Sc₂O₃ (scandium oxide) (space group Pbca, #61), (100) in-plane biaxial strain of +3.6%, no out-of-plane cell relaxation by GW (G0W0 from r2SCAN) => theoretical direct band gap 6.255 eV; vs experimental value: unstrained Sc2O3 (Ia-3): band gap 6.0 eV (approximate)